| compound | symmetry | functional | result |
|---|---|---|---|
| ScAgAu | I4mm | BEEF-vdW | lowest optical-branch frequency at the BZ center (negative for an imaginary mode) 103.4 cm^-1 |
| BiInF4 | C2/c | PBEsol | lowest optical-branch frequency at the BZ center (negative for an imaginary mode) -57.96 cm^-1; mean clamped-ion dielectric constant 3.551; n$_{∞}$ (orientational average) 1.884 |